compound & symmetry & system & theory & result & experiment \\
\hline
La2Ni2I & Cmcm & - & r2SCAN+rVV10 & ρ 6.72 g/cm^3; formation energy with respect to competing phases -68 meV atom⁻¹; E_coh 4.72 eV atom⁻¹; DOS(E_F) 0.68 per eV per atom & - \\
ZrSCl6 & P-1 & - & r2SCAN+rVV10 & ρ 2.51 g/cm^3; formation energy with respect to competing phases 54 meV atom⁻¹; E_coh 3.54 eV atom⁻¹ & - \\
Lu(OH)2Br & P21/m & - & r2SCAN+D4 & ρ 6.54 g/cm^3; formation energy with respect to competing phases -28 meV atom⁻¹ & - \\
ordered Ge0.6Si0.4Te & Cm & - & r2SCAN & ρ 5.63 g/cm^3; E_coh 3.14 eV atom⁻¹ & - \\
fcc Au & - & +1% isotropic strain within the (001) plane & PBEsol & ρ 19.22 g/cm^3; mean NN distance 2.874 angstrom; shortest Au–X distance (X in the first shell) 2.874 angstrom; longest Au–neighbour distance in the first coordination sphere 2.915 angstrom; strain perpendicular to the (001) plane -1.877 % & unstrained Au (ccp, Fm-3m): density = 19.32 g/cm³ (293 K) \\
La2IrI & R-3m & - & LDA & ρ 8.28 g/cm^3; DOS(E_F) 0.36 per eV per atom & - \\
HfTc2Sb & Fm-3m & - & r2SCAN & ρ 12.28 g/cm^3; E_coh 5.72 eV atom⁻¹; DOS(E_F) 0.58 per eV per atom & - \\
CsB3O5 & P41212 & - & r2SCAN & ρ 2.88 g/cm^3; formation energy with respect to competing phases 27 meV atom⁻¹; E_coh 6.28 eV atom⁻¹ & CsB3O5 (P212121): density = 3.357 g/cm³ (single crystal) \\
LiCo2F6 & P42nm & - & r2SCAN+U & ρ 4.07 g/cm^3; formation energy with respect to competing phases -3 meV atom⁻¹ & - \\
AlC2N3 & Ama2 & - & rev-vdW-DF2 & ρ 2.22 g/cm^3; DOS(E_F) 0.01 per eV per atom & - \\
ScVNi2H6 & Amm2 & - & r2SCAN & ρ 5.11 g/cm^3; E_coh 3.52 eV atom⁻¹; DOS(E_F) 0.20 per eV per atom & - \\
CrO2 & Pbcn & - & r2SCAN & ρ 5.00 g/cm^3; formation energy with respect to competing phases 36 meV atom⁻¹; E_coh 5.21 eV atom⁻¹; DOS(E_F) 0.22 per eV per atom & CrO2 (P42/mnm): cohesive energy = 5.16 eV per atom; CrO2 (rutile, P42/mnm): density = 4.89 g/cm³ (X-ray density) \\
In4SiS4 & I-4 & - & r2SCAN+rVV10 & ρ 4.24 g/cm^3; formation energy with respect to competing phases 83 meV atom⁻¹; E_coh 3.62 eV atom⁻¹ & - \\
LaPtO3 & P21/c & - & r2SCAN & ρ 9.34 g/cm^3; formation energy with respect to competing phases 49 meV atom⁻¹; E_coh 5.82 eV atom⁻¹ & - \\
SrZnGeH2 & P3m1 & - & r2SCAN & ρ 4.93 g/cm^3; E_coh 2.83 eV atom⁻¹ & - \\
ZrAs & Fm-3m & - & r2SCAN+rVV10 & ρ 6.84 g/cm^3; formation energy with respect to competing phases 63 meV atom⁻¹; E_coh 5.81 eV atom⁻¹; DOS(E_F) 0.50 per eV per atom & - \\
Sb2O3(TeO3) & P21 & - & r2SCAN & ρ 5.69 g/cm^3 & - \\
Nb2Te6I & P21/c & - & r2SCAN+rVV10 & ρ 6.37 g/cm^3; formation energy with respect to competing phases -4 meV atom⁻¹; E_coh 3.79 eV atom⁻¹ & - \\
CrNbN2 & P63/mmc & - & r2SCAN & ρ 7.31 g/cm^3; formation energy with respect to competing phases 12 meV atom⁻¹; E_coh 5.96 eV atom⁻¹ & - \\
RbCuSb2Se4 & Cmcm & - & r2SCAN+rVV10 & ρ 5.53 g/cm^3; formation energy with respect to competing phases 33 meV atom⁻¹; E_coh 3.17 eV atom⁻¹ & - \\
CoNbO4 & I41md & - & r2SCAN+U & ρ 5.82 g/cm^3 & - \\
LaOI & P4/nmm & - & vdW-DF-cx & ρ 6.10 g/cm^3; formation energy with respect to competing phases -174 meV atom⁻¹ & - \\
SrC6 & R-3m & - & r2SCAN & ρ 3.33 g/cm^3; E_coh 6.86 eV atom⁻¹; DOS(E_F) 0.22 per eV per atom & - \\
NbOCl2 & C2 & - & vdW-DF2 & ρ 3.43 g/cm^3 & - \\
K2Cu3ScO6 & R-3m & - & r2SCAN & ρ 3.53 g/cm^3; formation energy with respect to competing phases 63 meV atom⁻¹; E_coh 4.46 eV atom⁻¹ & - \\
Si2OI2 & C2/m & - & r2SCAN+D4 & ρ 3.62 g/cm^3; formation energy with respect to competing phases 176 meV atom⁻¹ & - \\
MoMnRh2 & P4/mmm & - & r2SCAN & ρ 10.41 g/cm^3; formation energy with respect to competing phases 6 meV atom⁻¹; E_coh 5.24 eV atom⁻¹; DOS(E_F) 0.74 per eV per atom & - \\
Mn2WF7 & C2/m & - & r2SCAN+U & ρ 4.56 g/cm^3; formation energy with respect to competing phases 43 meV atom⁻¹ & - \\
CsRaInTe3 & Cmcm & - & PBE & ρ 4.80 g/cm^3; E_coh 2.97 eV atom⁻¹ & - \\
LaNi2As2 & I4/mmm & - & PBE & ρ 7.68 g/cm^3; formation energy with respect to competing phases 37 meV atom⁻¹; E_coh 4.77 eV atom⁻¹; DOS(E_F) 0.50 per eV per atom & - \\
Cl2·H2O & I-4 & - & r2SCAN+D4 & ρ 1.72 g/cm^3; formation energy with respect to competing phases 41 meV atom⁻¹ & - \\
NbCrSi & P-62m & no spin & r2SCAN & ρ 6.90 g/cm^3; E_coh 5.31 eV atom⁻¹; DOS(E_F) 0.53 per eV per atom & NbCrSi (Fe2P type, P-62m): density = 6.6 g/cm³ (direct density measurement) \\